First-principles data

Formula  Symmetry  Method  Bulk elastic modulus [GPa]
LaCoAs  I41md  DFT (PBEsol)  113
Li2MnSi2O6  Fdd2  r2SCAN+U  75
SrAgAu2Ga  I-4m2  DFT (r2SCAN)  73
MgScPtAu  F-43m  DFT (r2SCAN)  123
SnNbHf2  P4/mmm, No. 123  DFT (r2SCAN)  133
AlBi3S6  Cmc21, No. 36  r2SCAN+rVV10  61
Cu2VSe4  P-42m  r2SCAN+rVV10  27
Al3InBAs5  R3m, No. 160  PET-OMat-S (machine-learned potential)  67